Crystal, Space group, lab value, Method, Result
(10-12) hexagonal close-packed lutecium surface, -, Lu (P63/mmc): work function = 3.14 eV (thermionic), PBE, E_vac − EF 2.90 eV
AsTeI, "Pnma, no. 62", -, r²SCAN+D4, magnetic moment per atom 0.00 μ_B/atom